DFT results

compound; space group; theory; energy of formation [eV/atom]
H4O5S; P21/c, no. 14; r²SCAN+rVV10; -1.21